Within r2SCAN+rVV10, hexagonal La(0001) on a monoclinic Ba₂ZnO₃(001) substrate is found to have a shortest distance across of 2.40 Å and an interface dipole of 2.47 eV.
orthorhombic Na₂PtO₂(010) on a SiC(100) (F4̄3m) substrate, coincidence cell 4 was studied in r2SCAN+rVV10, where its shortest distance across equals 1.48 Å and its interface dipole equals -3.56 eV.
cubic V₃Sn(100) on a rock-salt NaH(100) substrate was studied in r2SCAN+rVV10, where its shortest distance across equals 1.92 Å and its interface dipole equals 2.31 eV.
Within r2SCAN+rVV10, Fm-3m HfN(100) on Pnma CaSnO3(001) is found to have a shortest distance across of 1.92 Å and an interface dipole of -1.25 eV.